Compound  Space group  System  Method  Remark  Result
Sr2AuP  #11  hole transport  r²SCAN + SOC  The undoped crystal's own electrons and holes change the coefficient by 10 μV/K or more up to 10¹⁹ per cm³ at 900 K, and the second set's often at heavier doping and lower temperature too. Those values hang on the gap, and on giving electrons and holes the same relaxation time. r2SCAN usually makes a gap too narrow. HSE06 gives these bands a gap of 1.18 eV  Seebeck coefficient α for a doping density of 1e+18/cm³ at 900 K 263 μV K⁻¹; Seebeck coefficient α for a doping density of 1e+19/cm³ at 900 K 558 μV K⁻¹; Seebeck coefficient α for a doping density of 1e+20/cm³ at 900 K 373 μV K⁻¹; Seebeck coefficient α for a doping density of 1e+21/cm³ at 900 K 188 μV K⁻¹
BaTaO2N  P4/mmm  electrons  r²SCAN + SOC  The undoped crystal's own electrons and holes change the coefficient by 10 μV/K or more up to 10¹⁹ per cm³ at 900 K, and the second set's often at heavier doping and lower temperature too. Those values hang on the gap, and on giving electrons and holes the same relaxation time. r2SCAN usually makes a gap too narrow. HSE06 gives these bands a gap of 1.43 eV  Seebeck coefficient α for a doping density of 1e+18/cm³ at 900 K -177 μV K⁻¹; Seebeck coefficient α for a doping density of 1e+19/cm³ at 900 K -408 μV K⁻¹; Seebeck coefficient α for a doping density of 1e+20/cm³ at 900 K -251 μV K⁻¹; Seebeck coefficient α for a doping density of 1e+21/cm³ at 900 K -111 μV K⁻¹
K2PdP2  #63  electrons in the conduction band  HSE06 + SOC  -  Seebeck coefficient α for a doping density of 1e+18/cm³ at 900 K -816 μV K⁻¹; Seebeck coefficient α for a doping density of 1e+19/cm³ at 900 K -618 μV K⁻¹; Seebeck coefficient α for a doping density of 1e+20/cm³ at 900 K -420 μV K⁻¹; Seebeck coefficient α for a doping density of 1e+21/cm³ at 900 K -222 μV K⁻¹
SiPN3  #4  hole transport  r²SCAN + SOC  -  Seebeck coefficient α for a doping density of 1e+18/cm³ at 900 K 801 μV K⁻¹; Seebeck coefficient α for a doping density of 1e+19/cm³ at 900 K 603 μV K⁻¹; Seebeck coefficient α for a doping density of 1e+20/cm³ at 900 K 405 μV K⁻¹; Seebeck coefficient α for a doping density of 1e+21/cm³ at 900 K 210 μV K⁻¹
Ge(PO4)F  Pnma  holes  r²SCAN + SOC  -  Seebeck coefficient α for a doping density of 1e+18/cm³ at 900 K 819 μV K⁻¹; Seebeck coefficient α for a doping density of 1e+19/cm³ at 900 K 621 μV K⁻¹; Seebeck coefficient α for a doping density of 1e+20/cm³ at 900 K 422 μV K⁻¹; Seebeck coefficient α for a doping density of 1e+21/cm³ at 900 K 221 μV K⁻¹
AgMgInF6  P42nm  electrons  r²SCAN + SOC  -  Seebeck coefficient α for a doping density of 1e+18/cm³ at 900 K -554 μV K⁻¹; Seebeck coefficient α for a doping density of 1e+19/cm³ at 900 K -357 μV K⁻¹; Seebeck coefficient α for a doping density of 1e+20/cm³ at 900 K -173 μV K⁻¹
SrZnPF  #129  electrons in the conduction band  r²SCAN + SOC  -  Seebeck coefficient α for a doping density of 1e+18/cm³ at 900 K -517 μV K⁻¹; Seebeck coefficient α for a doping density of 1e+19/cm³ at 900 K -325 μV K⁻¹; Seebeck coefficient α for a doping density of 1e+20/cm³ at 900 K -141 μV K⁻¹
SrMg(SO4)2  R-3  electrons  r²SCAN + SOC  -  Seebeck coefficient α for a doping density of 1e+18/cm³ at 900 K -546 μV K⁻¹; Seebeck coefficient α for a doping density of 1e+19/cm³ at 900 K -350 μV K⁻¹; Seebeck coefficient α for a doping density of 1e+20/cm³ at 900 K -168 μV K⁻¹
CeHf7O16  P-1  holes  HSE  -  Seebeck coefficient α for a doping density of 1e+18/cm³ at 900 K 748 μV K⁻¹; Seebeck coefficient α for a doping density of 1e+19/cm³ at 900 K 550 μV K⁻¹; Seebeck coefficient α for a doping density of 1e+20/cm³ at 900 K 351 μV K⁻¹; Seebeck coefficient α for a doping density of 1e+21/cm³ at 900 K 150 μV K⁻¹
ZnGaAlTe3Se  #1  electrons in the conduction band  r²SCAN + SOC  -  Seebeck coefficient α for a doping density of 1e+18/cm³ at 900 K -582 μV K⁻¹; Seebeck coefficient α for a doping density of 1e+19/cm³ at 900 K -387 μV K⁻¹; Seebeck coefficient α for a doping density of 1e+20/cm³ at 900 K -213 μV K⁻¹; Seebeck coefficient α for a doping density of 1e+21/cm³ at 900 K -104 μV K⁻¹
SbAsO4  #11  hole transport  r²SCAN + SOC  -  Seebeck coefficient α for a doping density of 1e+18/cm³ at 900 K 784 μV K⁻¹; Seebeck coefficient α for a doping density of 1e+19/cm³ at 900 K 586 μV K⁻¹; Seebeck coefficient α for a doping density of 1e+20/cm³ at 900 K 388 μV K⁻¹; Seebeck coefficient α for a doping density of 1e+21/cm³ at 900 K 195 μV K⁻¹
MoNiP2  #194  hole transport  HSE06 + SOC  -  Seebeck coefficient α for a doping density of 1e+20/cm³ at 900 K -2 μV K⁻¹; Seebeck coefficient α for a doping density of 1e+21/cm³ at 900 K 4 μV K⁻¹
Na2AuAs  #63  electrons in the conduction band  r²SCAN + SOC  The undoped crystal's own electrons and holes change the coefficient by 10 μV/K or more up to 10¹⁸ per cm³ at 600 K and up to 10¹⁹ at 900 K, and the second set's often at heavier doping and lower temperature too. Those values hang on the gap, and on giving electrons and holes the same relaxation time. r2SCAN usually makes a gap too narrow. HSE06 gives these bands a gap of 0.69 eV  Seebeck coefficient α for a doping density of 1e+18/cm³ at 900 K -127 μV K⁻¹; Seebeck coefficient α for a doping density of 1e+19/cm³ at 900 K -244 μV K⁻¹; Seebeck coefficient α for a doping density of 1e+20/cm³ at 900 K -173 μV K⁻¹
Y3CuGeSe7  P63  holes  HSE06 + SOC  -  Seebeck coefficient α for a doping density of 1e+18/cm³ at 900 K 650 μV K⁻¹; Seebeck coefficient α for a doping density of 1e+19/cm³ at 900 K 453 μV K⁻¹; Seebeck coefficient α for a doping density of 1e+20/cm³ at 900 K 261 μV K⁻¹; Seebeck coefficient α for a doping density of 1e+21/cm³ at 900 K 97 μV K⁻¹
InAl2P3  #9  electrons in the conduction band  HSE06 + SOC  -  Seebeck coefficient α for a doping density of 1e+18/cm³ at 900 K -616 μV K⁻¹; Seebeck coefficient α for a doping density of 1e+19/cm³ at 900 K -419 μV K⁻¹; Seebeck coefficient α for a doping density of 1e+20/cm³ at 900 K -231 μV K⁻¹; Seebeck coefficient α for a doping density of 1e+21/cm³ at 900 K -84 μV K⁻¹
PtSnS4  P2/m  electrons  HSE06 + SOC  -  Seebeck coefficient α for a doping density of 1e+18/cm³ at 900 K -745 μV K⁻¹; Seebeck coefficient α for a doping density of 1e+19/cm³ at 900 K -547 μV K⁻¹; Seebeck coefficient α for a doping density of 1e+20/cm³ at 900 K -351 μV K⁻¹; Seebeck coefficient α for a doping density of 1e+21/cm³ at 900 K -169 μV K⁻¹
Ag3Sc3TiS8  #166  hole transport  r²SCAN + SOC  The undoped crystal's own electrons and holes change the coefficient by 10 μV/K or more up to 10¹⁹ per cm³ at 900 K, and the second set's often at heavier doping and lower temperature too. Those values hang on the gap, and on giving electrons and holes the same relaxation time. r2SCAN usually makes a gap too narrow. HSE06 gives these bands a gap of 1.61 eV  Seebeck coefficient α for a doping density of 1e+18/cm³ at 900 K 432 μV K⁻¹; Seebeck coefficient α for a doping density of 1e+19/cm³ at 900 K 517 μV K⁻¹; Seebeck coefficient α for a doping density of 1e+20/cm³ at 900 K 347 μV K⁻¹; Seebeck coefficient α for a doping density of 1e+21/cm³ at 900 K 152 μV K⁻¹
Ba4ZrTi3O12  R-3m  electrons  HSE06 + SOC  -  Seebeck coefficient α for a doping density of 1e+18/cm³ at 900 K -631 μV K⁻¹; Seebeck coefficient α for a doping density of 1e+19/cm³ at 900 K -434 μV K⁻¹; Seebeck coefficient α for a doping density of 1e+20/cm³ at 900 K -248 μV K⁻¹; Seebeck coefficient α for a doping density of 1e+21/cm³ at 900 K -121 μV K⁻¹
BaCuSi2P3  #11  electrons in the conduction band  HSE06 + SOC  -  Seebeck coefficient α for a doping density of 1e+18/cm³ at 900 K -542 μV K⁻¹; Seebeck coefficient α for a doping density of 1e+19/cm³ at 900 K -348 μV K⁻¹; Seebeck coefficient α for a doping density of 1e+20/cm³ at 900 K -162 μV K⁻¹
Cd2V2O7  C2/m  electrons  HSE06 + SOC  -  Seebeck coefficient α for a doping density of 1e+18/cm³ at 900 K -775 μV K⁻¹; Seebeck coefficient α for a doping density of 1e+19/cm³ at 900 K -577 μV K⁻¹; Seebeck coefficient α for a doping density of 1e+20/cm³ at 900 K -379 μV K⁻¹; Seebeck coefficient α for a doping density of 1e+21/cm³ at 900 K -189 μV K⁻¹
LiGaW2O8  #13  electrons in the conduction band  HSE06 + SOC  -  Seebeck coefficient α for a doping density of 1e+18/cm³ at 900 K -805 μV K⁻¹; Seebeck coefficient α for a doping density of 1e+19/cm³ at 900 K -607 μV K⁻¹; Seebeck coefficient α for a doping density of 1e+20/cm³ at 900 K -409 μV K⁻¹; Seebeck coefficient α for a doping density of 1e+21/cm³ at 900 K -211 μV K⁻¹
ZnScRhO4  Imma  holes  r²SCAN + SOC  The undoped crystal's own electrons and holes change the coefficient by 10 μV/K or more up to 10¹⁸ per cm³ at 900 K, and the second set's often at heavier doping and lower temperature too. Those values hang on the gap, and on giving electrons and holes the same relaxation time. r2SCAN usually makes a gap too narrow. HSE06 gives these bands a gap of 2.66 eV  Seebeck coefficient α for a doping density of 1e+18/cm³ at 900 K 684 μV K⁻¹; Seebeck coefficient α for a doping density of 1e+19/cm³ at 900 K 575 μV K⁻¹; Seebeck coefficient α for a doping density of 1e+20/cm³ at 900 K 379 μV K⁻¹; Seebeck coefficient α for a doping density of 1e+21/cm³ at 900 K 194 μV K⁻¹
Sr5Ge3  #140  hole transport  HSE06 + SOC  -  Seebeck coefficient α for a doping density of 1e+18/cm³ at 900 K -17 μV K⁻¹; Seebeck coefficient α for a doping density of 1e+19/cm³ at 900 K -15 μV K⁻¹; Seebeck coefficient α for a doping density of 1e+20/cm³ at 900 K -1 μV K⁻¹; Seebeck coefficient α for a doping density of 1e+21/cm³ at 900 K 56 μV K⁻¹
As2Se2S  #160  hole transport  HSE06 + SOC  -  Seebeck coefficient α for a doping density of 1e+18/cm³ at 900 K 490 μV K⁻¹; Seebeck coefficient α for a doping density of 1e+19/cm³ at 900 K 535 μV K⁻¹; Seebeck coefficient α for a doping density of 1e+20/cm³ at 900 K 342 μV K⁻¹; Seebeck coefficient α for a doping density of 1e+21/cm³ at 900 K 154 μV K⁻¹